With DFT-LDA, we obtain for Hf2RhHg3 (P4mm) a cell volume of 109.1 Å³ and a number of atoms in the cell of 6.

With r2SCAN+rVV10, we obtain for Ag2SnPbBr6 (Cm) a volume of the conventional unit cell of 702.4 Å³ and a number of formula units Z of 2.

With r2SCAN meta-GGA, we obtain for BaLa2Zn3 (P4/mmm) a cell volume V (6 atoms) of 171.7 Å³.

Calculations on Cu$_3$Fe$_2$AlO$_6$ (copper iron aluminum oxide) (C2/m, no. 12) with r2SCAN meta-GGA yield a volume of the unit cell of 260.2 Å³ and a number of formula units Z of 2.

With SevenNet-0 (machine-learned potential), we obtain for K$_2$SSe$_3$SrZn$_2$ (P1, no. 1) a unit cell volume of 258.9 Å³, a number of formula units Z of 1 and a volume per atom of 28.77 Å³.

Calculations on Ra2CaOsO6 (Fm-3m) with r2SCAN meta-GGA yield a unit-cell volume (40 atoms) of 605.6 Å³.

With DFT (PBEsol), we obtain for Rb2NaRhF6 (#225) a cell volume V of 607.0 Å³ and a number of atoms in the cell of 40.

Calculations on AgCuGeS$_4$Zn (I$\bar{4}$, no. 82) with r2SCAN meta-GGA yield a unit cell volume of 319.2 Å³ and a number of atoms in the cell of 16.

Calculations on TlGaF6 (R-3) with DFT (PBEsol) yield a volume of the conventional unit cell (hexagonal axes) of 327.9 Å³ and a number of atoms in the cell of 24.

With r2SCAN+U, we obtain for CaCo3V4O12 (P1) a cell volume V (Z = 1) of 199.0 Å³.

Calculations on CaMn$_2$Ge$_2$ (calcium manganese germanide) (I4/mmm, no. 139) with r2SCAN meta-GGA yield a conventional cell volume of 189.0 Å³ and a number of formula units Z of 2.

Calculations on orthorhombic IrSi with MACE-MPA-0 (machine-learned potential) yield a conventional cell volume (8 atoms) of 115.2 Å³ and a volume per atom of 14.40 Å³.

Calculations on HfRh (Pm-3m) with DFT-LDA yield a unit cell volume of 32.92 Å³ and a number of atoms in the cell of 2.

With DFT (PBEsol), we obtain for the Mg-Pt-Sn compound MgPtSn (F$\bar{4}$3m, no. 216) a unit-cell volume of 247.6 Å³ and a number of formula units Z of 4.

Calculations on NbV3O10 (Pm) with r2SCAN+D3(BJ)-ATM yield a unit cell volume of 163.4 Å³, a number of formula units Z of 1 and a volume per atom of 11.67 Å³.

With optB88-vdW, we obtain for B$_3$Ba$_5$FO$_9$ (Pnma, no. 62) a volume of the unit cell of 1163 Å³ and a number of atoms in the cell of 72.

With vdW-DF3-opt2, we obtain for cubic spinel GeO$_4$Zn$_2$ a volume of the conventional unit cell (56 atoms) of 589.4 Å³ and a volume per atom of 10.52 Å³.

Calculations on CuZn$_2$AlSe$_4$ (copper zinc aluminum selenide) (I$\bar{4}$2m, no. 121) with r2SCAN+rVV10 yield a volume of the conventional unit cell of 350.6 Å³ and a number of formula units Z of 2.

Calculations on WRu$_3$O$_8$ (tungsten ruthenium oxide) (P2/m, no. 10) with DFT (PBE) yield a unit-cell volume (12 atoms) of 131.4 Å³.

With DFT (PBEsol), we obtain for Hg2CuSn (Fm-3m) a cell volume V (16 atoms) of 330.9 Å³.

With DFT-LDA, we obtain for Pb2TiMnO6 (P4/mmm) a cell volume of 112.9 Å³ and a number of atoms in the cell of 10.

With r2SCAN+D3(BJ)-ATM, we obtain for Ba$_3$Lu$_2$S$_6$ (barium lutetium sulfide) (I4/mmm, no. 139) a unit cell volume (22 atoms) of 637.3 Å³.

Calculations on Cu$_2$GeMnSe$_4$ (Pmn2$_1$, no. 31) with r2SCAN meta-GGA yield a cell volume V (Z = 2) of 357.3 Å³.

Calculations on the Mg-Pd-Cu compound Mg$_4$Pd$_3$Cu (C2/m, no. 12) with MACE-MPA-0 (machine-learned potential) yield a unit-cell volume (Z = 2) of 256.2 Å³ and a volume per atom of 16.01 Å³.